Simulation summary

[r2SCAN] Mn₆CN₂ (#162): elastic constant (C11) = 205 GPa, elastic constant (C12) = 33.3 GPa, elastic constant (C13) = 41.0 GPa, elastic constant (C33) = 198 GPa, elastic constant (C44) = 92.7 GPa, elastic constant (C15) = 2.7 GPa
[r2SCAN+U] Ba₅Cr₃O₁₂F (#173): elastic constant (C11) = 97.9 GPa, elastic constant (C12) = 47.6 GPa, elastic constant (C13) = 43.6 GPa, elastic constant (C33) = 113 GPa, elastic constant (C44) = 25.5 GPa
[r2SCAN] Zr₂Fe₂Al (#65): elastic constant (C11) = 157 GPa, elastic constant (C12) = 95.8 GPa, elastic constant (C13) = 108 GPa, elastic constant (C22) = 197 GPa, elastic constant (C23) = 80.3 GPa, elastic constant (C33) = 147 GPa
[r2SCAN] Y₆ZnSe₂S₃ (#12): elastic constant (C46) = 20.8 GPa
[r2SCAN] LiAgC₂ (#187): elastic constant (C11) = 36.9 GPa, elastic constant (C12) = 21.1 GPa, elastic constant (C13) = 3.6 GPa, elastic constant (C33) = 412 GPa, elastic constant (C44) = 3.1 GPa
[r2SCAN] ordered RhSn₀.₅Si₀.₅ (#59): elastic constant (C44) = 71.0 GPa, elastic constant (C55) = 67.1 GPa, elastic constant (C66) = 99.6 GPa
[r2SCAN+rVV10] C₂₂H₂₄CuN₆O₁₀ (#2): elastic constant (C45) = 1.7 GPa, elastic constant (C46) = 2.2 GPa, elastic constant (C56) = 0.2 GPa
[r2SCAN+rVV10] La₆Co₂Rh (#162): elastic constant (C11) = 44.8 GPa, elastic constant (C12) = 20.1 GPa, elastic constant (C13) = 11.4 GPa, elastic constant (C33) = 23.7 GPa, elastic constant (C44) = 3.3 GPa, elastic constant (C15) = 3.3 GPa
[r2SCAN] CaLaO₂(O₂) (#8): elastic constant (C44) = 20.3 GPa, elastic constant (C55) = 33.6 GPa, elastic constant (C66) = 23.3 GPa, elastic constant (C15) = 2.1 GPa, elastic constant (C25) = 13.2 GPa, elastic constant (C35) = 21.8 GPa
[r2SCAN+rVV10] Ag2Ge3Te4 (C2/m): elastic constant (C11) = 67.2 GPa, elastic constant (C12) = 39.0 GPa, elastic constant (C13) = 24.0 GPa, elastic constant (C22) = 87.2 GPa, elastic constant (C23) = 21.0 GPa, elastic constant (C33) = 42.7 GPa
[r2SCAN] Ta4Ir5Sb5 (I-4): elastic constant (C11) = 254 GPa, elastic constant (C12) = 128 GPa, elastic constant (C13) = 136 GPa, elastic constant (C33) = 257 GPa, elastic constant (C44) = 80.7 GPa, elastic constant (C66) = 68.1 GPa
[r2SCAN] La₆ZnIn₅ (#65): elastic constant (C44) = 39.3 GPa, elastic constant (C55) = 40.6 GPa, elastic constant (C66) = 8.7 GPa
[r2SCAN+rVV10] BaPdBi2 (Cmmm): elastic constant (C44) = 51.7 GPa, elastic constant (C55) = 7.2 GPa, elastic constant (C66) = 9.0 GPa
[r2SCAN] HoPt₂Si (#62): elastic constant (C11) = 247 GPa, elastic constant (C12) = 133 GPa, elastic constant (C13) = 112 GPa, elastic constant (C22) = 346 GPa, elastic constant (C23) = 113 GPa, elastic constant (C33) = 200 GPa
[r2SCAN] Sc₄TiPd₅ (#123): elastic constant (C11) = 157 GPa, elastic constant (C12) = 112 GPa, elastic constant (C13) = 110 GPa, elastic constant (C33) = 159 GPa, elastic constant (C44) = 44.0 GPa, elastic constant (C66) = 45.1 GPa
[r2SCAN] LaY₂Pd₂Al₇ (#166): elastic constant (C11) = 175 GPa, elastic constant (C12) = 49.4 GPa, elastic constant (C13) = 58.1 GPa, elastic constant (C33) = 187 GPa, elastic constant (C44) = 67.7 GPa, elastic constant (C14) = -3.5 GPa
[r2SCAN] MgZrZn₂ (#123): elastic constant (C11) = 168 GPa, elastic constant (C12) = 17.5 GPa, elastic constant (C13) = 75.7 GPa, elastic constant (C33) = 124 GPa, elastic constant (C44) = 82.8 GPa, elastic constant (C66) = 45.6 GPa
[r2SCAN] Sc₂MgTiN (#123): elastic constant (C11) = 205 GPa, elastic constant (C12) = 42.5 GPa, elastic constant (C13) = 73.5 GPa, elastic constant (C33) = 211 GPa, elastic constant (C44) = 95.8 GPa, elastic constant (C66) = 80.9 GPa
[r2SCAN] YAu₆Sn (#12): elastic constant (C11) = 166 GPa, elastic constant (C12) = 102 GPa, elastic constant (C13) = 99.8 GPa, elastic constant (C22) = 110 GPa, elastic constant (C23) = 98.5 GPa, elastic constant (C33) = 146 GPa
[r2SCAN] Ti₈In₂Sb (#12): elastic constant (C11) = 181 GPa, elastic constant (C12) = 92.1 GPa, elastic constant (C13) = 47.1 GPa, elastic constant (C22) = 144 GPa, elastic constant (C23) = 87.2 GPa, elastic constant (C33) = 193 GPa
[r2SCAN] barium selenite (BaSeO₃) (#62): elastic constant (C44) = 35.0 GPa, elastic constant (C55) = 23.1 GPa, elastic constant (C66) = 18.3 GPa
[r2SCAN+rVV10] C₅H₈NO₈PSr₂ (#2): elastic constant (C45) = 1.9 GPa, elastic constant (C46) = 2.1 GPa, elastic constant (C56) = -0.1 GPa
[r2SCAN] La₄YN₄ (#12): elastic constant (C44) = 53.3 GPa, elastic constant (C55) = 55.0 GPa, elastic constant (C66) = 53.4 GPa, elastic constant (C15) = 2.8 GPa, elastic constant (C25) = -0.3 GPa, elastic constant (C35) = 2.9 GPa
[r2SCAN] Sc₄Ga₂O (#11): elastic constant (C46) = -7.6 GPa
[r2SCAN] Sr₃Ag₂In₄ (#12): elastic constant (C44) = 29.5 GPa, elastic constant (C55) = 23.3 GPa, elastic constant (C66) = 26.2 GPa, elastic constant (C15) = -6.7 GPa, elastic constant (C25) = -4.7 GPa, elastic constant (C35) = -11.4 GPa
[r2SCAN+rVV10] C₃H₆ClN₃O₄ (#36): elastic constant (C11) = 29.1 GPa, elastic constant (C12) = 15.3 GPa, elastic constant (C13) = 13.2 GPa, elastic constant (C22) = 36.1 GPa, elastic constant (C23) = 12.8 GPa, elastic constant (C33) = 31.8 GPa
[r2SCAN+rVV10] La₂PtAs₂ (#194): elastic constant (C11) = 158 GPa, elastic constant (C12) = 87.6 GPa, elastic constant (C13) = 60.1 GPa, elastic constant (C33) = 131 GPa, elastic constant (C44) = 49.4 GPa
[r2SCAN] Mg₆PtAg₅ (#65): elastic constant (C11) = 141 GPa, elastic constant (C12) = 27.6 GPa, elastic constant (C13) = 67.6 GPa, elastic constant (C22) = 134 GPa, elastic constant (C23) = 67.3 GPa, elastic constant (C33) = 96.8 GPa
[r2SCAN] Dy₂InGe₂ (#127): elastic constant (C11) = 105 GPa, elastic constant (C12) = 56.0 GPa, elastic constant (C13) = 55.9 GPa, elastic constant (C33) = 142 GPa, elastic constant (C44) = 55.2 GPa, elastic constant (C66) = 22.8 GPa
[r2SCAN+U] Na₂ZnU₂(C₂O₄)₆·4H₂O (#2): elastic constant (C11) = 110 GPa, elastic constant (C12) = 17.6 GPa, elastic constant (C13) = 22.5 GPa, elastic constant (C22) = 90.0 GPa, elastic constant (C23) = 26.4 GPa, elastic constant (C33) = 69.7 GPa
[r2SCAN] TaCoRhIr (Pmmm): elastic constant (C11) = 443 GPa, elastic constant (C12) = 228 GPa, elastic constant (C13) = 205 GPa, elastic constant (C22) = 351 GPa, elastic constant (C23) = 182 GPa, elastic constant (C33) = 384 GPa
[r2SCAN] Sr3Au4Si2 (C2/m): elastic constant (C46) = 1.1 GPa